Crystal  Symmetry  Method  Result
Y₄SbTe₂S  P2/m  r2SCAN+rVV10  states at the Fermi level 0.41 per eV per atom
interface of AlP₀.₃₁₂₅As₀.₆₈₇₅ with Al₀.₃₇₅In₀.₆₂₅P on a (001) GaAs substrate  -  HSE06 + spin-orbit coupling  electron barrier from the first layer into the second 0.275 eV; hole barrier from the first layer into the second -0.020 eV; calculated first layer's gap 1.930 eV; calculated second layer's gap 2.185 eV
CsK2BS3  Pmmn  r2SCAN+rVV10 shifted to the HSE06 gap  refractive index at long wavelengths 1.83; electronic permittivity 3.34; refractive index at 589 nm 1.88; birefringence at long wavelengths 0.180; birefringence at 589 nm 0.215; Abbe number 20
P42/nmc ZrO2(101) on P2/c LuTaO4(11-1)  -  r2SCAN+rVV10 with HSE06 band edges  valence offset (film less substrate) -0.0782 eV; conduction offset (film less substrate) -0.0936 eV